Calculated properties

r²SCAN run on Y6Au2S (P21/c) finished: number of 4d electrons per yttrium atom in filled states = 2.0, band center ε_4d − EF of occupied Y states = -1.72 eV, number of 5d electrons per gold atom in filled states = 9.5, band center ε_5d − EF of occupied Au states = -5.12 eV, number of 3p electrons per sulfur atom in filled states = 4.6, band center ε_3p − EF of occupied S states = -5.06 eV
r²SCAN run on RuRhPt4 (P4/mmm, tetragonal) finished: number of 4d electrons per ruthenium atom in filled states = 7.2, band center ε_4d − EF of occupied Ru states = -3.21 eV, number of 4d electrons per rhodium atom in filled states = 8.1, band center ε_4d − EF of occupied Rh states = -2.92 eV, number of 5d electrons per platinum atom in filled states = 8.9, band center ε_5d − EF of occupied Pt states = -3.76 eV
r²SCAN+rVV10 run on C17H6F4I2N2O (P-1, triclinic) finished: number of 2p electrons per carbon atom in filled states = 2.6, occupied C 2p band center relative to the valence band maximum = -5.23 eV, number of 1s electrons per hydrogen atom in filled states = 0.7, occupied H 1s band center relative to the valence band maximum = -5.87 eV, number of 2p electrons per oxygen atom in filled states = 4.6, occupied O 2p band center relative to the valence band maximum = -3.84 eV
r²SCAN run on AgCoSe2 (P21/m) finished: number of 4d electrons per silver atom in filled states = 9.8, band center ε_4d − EF of occupied Ag states = -4.51 eV, number of 3d electrons per cobalt atom in filled states = 7.7, band center ε_3d − EF of occupied Co states = -1.98 eV, number of 4p electrons per selenium atom in filled states = 4.5, band center ε_4p − EF of occupied Se states = -3.84 eV
r²SCAN run on ordered MgIn0.5Ga0.5 (P4/mmm, tetragonal) finished: number of 4p electrons per gallium atom in filled states = 2.8, band center ε_4p − EF of occupied Ga states = -2.93 eV
r²SCAN run on Pd6Cu2Ag (P-6m2, hexagonal) finished: number of 4d electrons per palladium atom in filled states = 9.4, band center ε_4d − EF of occupied Pd states = -2.45 eV, number of 3d electrons per copper atom in filled states = 9.8, band center ε_3d − EF of occupied Cu states = -2.09 eV, number of 4d electrons per silver atom in filled states = 9.9, band center ε_4d − EF of occupied Ag states = -4.46 eV
r²SCAN run on SrHCl3 (P2_1/c, monoclinic) finished: number of 1s electrons per hydrogen atom in filled states = 0.5, occupied H 1s band center relative to the valence band maximum = -5.15 eV, number of 3p electrons per chlorine atom in filled states = 5.7, occupied Cl 3p band center relative to the valence band maximum = -1.22 eV
r²SCAN run on RuCuAl2 (P4/mmm) finished: number of 4d electrons per ruthenium atom in filled states = 7.7, band center ε_4d − EF of occupied Ru states = -2.66 eV, number of 3d electrons per copper atom in filled states = 9.7, band center ε_3d − EF of occupied Cu states = -3.95 eV, number of 3p electrons per aluminum atom in filled states = 2.2, band center ε_3p − EF of occupied Al states = -4.28 eV